KCuTe [P63/mmc, no. 194] was studied in r²SCAN+rVV10, where its volume of the unit cell (6 atoms) equals 167.6 Å³. cubic cesium triiodogermanate was studied in PET-OMat-S (machine-learned potential), where its volume of the conventional unit cell (5 atoms) equals 217.6 Å³. ordered In0.75Al0.25As0.5P0.25Sb0.25 [Amm2, no. 38] was studied in PET-MAD-S 1.6 (machine-learned potential), where its unit cell volume equals 446.0 Å³ and its number of atoms in the cell equals 16. Within PET-OMat-S (machine-learned potential), SrAsH [R3m, no. 160] is found to have a cell volume (hexagonal axes) of 203.6 Å³ and a number of atoms in the cell of 9. Within PET-OMAD-S (machine-learned potential), ordered ZrTaSi0.5Ge0.5 [Imma, no. 74] is found to have a conventional cell volume (24 atoms) of 432.7 Å³ and a volume per atom of 18.03 Å³. Within r²SCAN+rVV10, Hf5ZnTe2 [I4/mcm, no. 140] is found to have a volume of the unit cell of 647.4 Å³ and a number of formula units Z of 4. Within DFT (r2SCAN), Ga7Ge2 [C2/m] is found to have a unit cell volume of 2902 Å³, a number of formula units Z of 16 and a volume per atom of 20.15 Å³. Within rigid-ion Morse (force field), ordered Mg0.5Zn0.5Sn0.5Ge0.5O3 [R3, no. 146] is found to have a unit cell volume (hexagonal axes, 30 atoms) of 316.6 Å³.